Simulation summary

InZn₁₁Pd (C2/m, #12) by DFT (r2SCAN) => In quadrupolar coupling magnitude 115 MHz, highest In NQR frequency 18.7 MHz
Mg3Ru2 (P4132) by DFT (r2SCAN) => Ru quadrupolar coupling magnitude 78.7 MHz, highest Ru NQR frequency 23.6 MHz
orthorhombic potassium borofluoride by DFT (r2SCAN) => B quadrupolar coupling magnitude 0.122 MHz, highest B NQR frequency 0.068 MHz
LaPd3Ge (Cmcm) by DFT (r2SCAN) => Ge quadrupolar coupling magnitude 16.3 MHz, highest Ge NQR frequency 2.57 MHz
TiTmGe (P4/nmm, #129) by DFT (r2SCAN) => Ge quadrupolar coupling magnitude 6.28 MHz, highest Ge NQR frequency 1.05 MHz
NbBaCsO₄ (P2₁/m, #11) by r2SCAN+rVV10 => Ba quadrupolar coupling magnitude 38.0 MHz, highest Ba NQR frequency 19.6 MHz, principal EFG component Vzz at the Nb site -8.23 ×10²¹ V/m², EFG asymmetry parameter η at the Nb site 0.03, Nb quadrupolar coupling magnitude 63.7 MHz, highest Nb NQR frequency 10.6 MHz
BiSBr (Pnma) by r2SCAN+rVV10 => S quadrupolar coupling magnitude 6.46 MHz, highest S NQR frequency 3.29 MHz, principal EFG component Vzz at the Br site 9.91 ×10²¹ V/m², EFG asymmetry parameter η at the Br site 0.99, Br quadrupolar coupling magnitude 74.0 MHz, highest Br NQR frequency 42.6 MHz
CaZnMn3Si5O15 (P-1) by r2SCAN+U => Zn quadrupolar coupling magnitude 26.9 MHz, highest Zn NQR frequency 7.73 MHz
SrNi4Al8 (I4/mmm) by DFT (r2SCAN) => Ni quadrupolar coupling magnitude 9.75 MHz, highest Ni NQR frequency 5.16 MHz
In₃MgK₃Br₈ (R-3m, #166) by r2SCAN+rVV10 => Mg quadrupolar coupling magnitude 0.140 MHz, highest Mg NQR frequency 0.042 MHz, principal EFG component Vzz at the In site 2.50 ×10²¹ V/m², EFG asymmetry parameter η at the In site 0.61, In quadrupolar coupling magnitude 46.6 MHz, highest In NQR frequency 7.53 MHz
C₁₃H₁₀Br₂FNO (P-1, #2) by r2SCAN+rVV10 => N quadrupolar coupling magnitude 1.04 MHz, highest N NQR frequency 0.841 MHz, principal EFG component Vzz at the F site 27.1 ×10²¹ V/m², EFG asymmetry parameter η at the F site 0.22
GaLa₂Si₂ (Immm, #71) by DFT (r2SCAN) => Ga quadrupolar coupling magnitude 34.8 MHz, highest Ga NQR frequency 17.4 MHz, principal EFG component Vzz at the Si site -3.68 ×10²¹ V/m², EFG asymmetry parameter η at the Si site 0.66